r2SCAN predicts that AsTe2 (P-3m1) has a unit cell volume of 83.89 Å³ and a number of formula units Z of 1.

r2SCAN predicts that ZrAgRbTe3 (P2_1/m) has a cell volume of 399.7 Å³, a number of atoms in the cell of 12 and a volume per atom of 33.31 Å³.

PBE+D3(BJ) predicts that Al3P2As (P3m1) has a volume of the conventional unit cell (Z = 1) of 126.5 Å³.

r2SCAN predicts that In5Ga2As3Bi4 (R3m) has a volume of the conventional unit cell (hexagonal axes) of 1357 Å³, a number of formula units Z of 3 and a volume per atom of 32.32 Å³.

PBE gives Y4As2S3 (P-6m2) a unit cell volume (9 atoms) of 229.8 Å³.

SevenNet-0 (machine-learned potential) predicts that RhNiCu2Al4 (Imm2) (remark: doubtful: it relaxed to a cell whose proportions differ from the given one's by over 8%) has a unit-cell volume of 420.5 Å³, a number of formula units Z of 4 and a volume per atom of 13.14 Å³.

r2SCAN gives ThLi2Rb2O4 (C2/m) a unit cell volume (Z = 2) of 309.1 Å³.

r²SCAN+rVV10 predicts that C20H18B2N2O12 (P-1) has a volume of the conventional unit cell (54 atoms) of 493.0 Å³.

r2SCAN gives SnPtCe (F-43m) a conventional cell volume of 299.9 Å³ and a number of atoms in the cell of 12.

SevenNet-l3i5 (machine-learned potential) predicts that La2PtP2 (P63/mmc) has a unit-cell volume (Z = 2) of 239.3 Å³.

PBE gives CoZrSi2 (P4/mmm) a unit cell volume of 57.46 Å³ and a number of atoms in the cell of 4.

PBE predicts that TaHfSi2 (Cmmm) has a unit cell volume of 133.6 Å³ and a number of formula units Z of 2.